DFT results

crystal; space group; case; functional; remark; result
ScAlO3 (scandium orthoaluminate); P21/m; evaluated at temperature T = 300 K; r²SCAN; -; "median mean free path Λ of thermal energy carriers 90 nm; median group velocity vg of the heat carriers 4.7 km s⁻¹; median lifetime of the phonons responsible for heat conduction 18 ps"
Ti5VC3; Cmmm; -; r²SCAN; -; "Ti 3d PDOS at EF (states/eV/Ti atom) 0.77; V 3d PDOS at EF (states/eV/V atom) 0.79; C 2p PDOS at EF (states/eV/C atom) 0.054"
CaMg7Cu5; Imm2; -; r²SCAN; -; B0 61 GPa
SrAu4Al4; I4/m; -; r²SCAN; -; density of states at the Fermi energy including spin-orbit interaction 0.20 per eV per atom
SrZn2Si2; P4/nmm; -; r²SCAN; -; "average Sr Bader charge 1.37 e; average Zn Bader charge 0.00 e; average Si Bader charge -0.68 e"
Cd10SSe5Te4; P1; I on the Te site (site 1 of 4), 1 of 8 replaced; r²SCAN; -; "lattice parameter a 4.455 Å; b 7.714 Å; cell parameter along the c axis 18.40 Å; ⟨d⟩ from the doped site to its 4 NNs 3.041 Å; per-atom volume change ΔV/V0 1.173 %"
La2BC; C2/m; -; r²SCAN+rVV10; metallic, and in good metals electrons carry most of the heat; "Pugh ratio (K/G) 2.36; longitudinal speed of sound 3.39 km s⁻¹; shear wave velocity 1.77 km s⁻¹; average acoustic velocity 1.98 km s⁻¹; Debye temperature (ΘD) 205 K; minimum lattice thermal conductivity κ_min 0.47 W/m·K"
Si6C6H7; Cm; -; r²SCAN; -; calculated E_gap 2.62 eV